Simulation summary

CuRhFe2 (space group P4/mmm) was studied in DFT-r2SCAN, where its colour CIELAB (L*) equals 83, its colour CIELAB (a*) equals 2, its colour CIELAB (b*) equals 5 and its colour CIELAB (C*) equals 5.
Mg2B (space group R3m) was studied in DFT-r2SCAN, where its colour CIELAB (L*) equals 94, its colour CIELAB (a*) equals 0.00, its colour CIELAB (b*) equals 0.00 and its colour CIELAB (C*) equals 0.00.
Within DFT-r2SCAN, Al2Au8Cu3 (space group Cmmm) is found to have a colour CIELAB (L*) of 90, a colour CIELAB (a*) of 2, a colour CIELAB (b*) of 12 and a colour CIELAB (C*) of 13.
La2TaIr3 (space group R-3m) was studied in DFT-r2SCAN, where its colour CIELAB (L*) equals 78, its colour CIELAB (a*) equals -3, its colour CIELAB (b*) equals 1 and its colour CIELAB (C*) equals 3.
Within r²SCAN+rVV10, AuBa4Sb2 (space group R-3m) is found to have a colour CIELAB (L*) of 68, a colour CIELAB (a*) of -1, a colour CIELAB (b*) of -11 and a colour CIELAB (C*) of 11.
Within DFT-r2SCAN, Au2SnBi (space group Pm) is found to have a colour CIELAB (L*) of 89, a colour CIELAB (a*) of 2, a colour CIELAB (b*) of 2 and a colour CIELAB (C*) of 3.
Within DFT-r2SCAN, Sc6GeAs2Te3 (space group C2/m) is found to have a colour CIELAB (L*) of 67, a colour CIELAB (a*) of 2, a colour CIELAB (b*) of 1 and a colour CIELAB (C*) of 2.
Au2Ca4Ge (space group R-3m) was studied in DFT-r2SCAN, where its colour CIELAB (L*) equals 85, its colour CIELAB (a*) equals -6, its colour CIELAB (b*) equals 7 and its colour CIELAB (C*) equals 9.
Within DFT-r2SCAN, AgPt4Y (space group F-43m) is found to have a colour CIELAB (L*) of 79, a colour CIELAB (a*) of 2, a colour CIELAB (b*) of -6 and a colour CIELAB (C*) of 6.
Within DFT-r2SCAN, Au6MgGe (space group I4/mmm) is found to have a colour CIELAB (L*) of 83, a colour CIELAB (a*) of 4, a colour CIELAB (b*) of 2 and a colour CIELAB (C*) of 5.
ZrHfB3 (space group Cmcm) was studied in DFT-r2SCAN, where its colour CIELAB (L*) equals 74, its colour CIELAB (a*) equals 0.00, its colour CIELAB (b*) equals -1 and its colour CIELAB (C*) equals 1.
Within DFT-r2SCAN, Ti3CO3 (space group P2_1/m) is found to have a colour CIELAB (L*) of 59, a colour CIELAB (a*) of 15, a colour CIELAB (b*) of 12 and a colour CIELAB (C*) of 20.
Within DFT-r2SCAN, SnGa3In12 (space group Pmmm) is found to have a colour CIELAB (L*) of 96, a colour CIELAB (a*) of 0.00, a colour CIELAB (b*) of 0.00 and a colour CIELAB (C*) of 0.00.
PdNiP (space group P-62m) was studied in DFT-r2SCAN, where its colour CIELAB (L*) equals 75.
In2CoLa6C (space group R-3) was studied in DFT-r2SCAN, where its colour CIELAB (L*) equals 78, its colour CIELAB (a*) equals -2, its colour CIELAB (b*) equals 1 and its colour CIELAB (C*) equals 2.
Within DFT-r2SCAN, UBC (space group Cmcm) is found to have a colour CIELAB (L*) of 76, a colour CIELAB (a*) of 1, a colour CIELAB (b*) of 10 and a colour CIELAB (C*) of 10.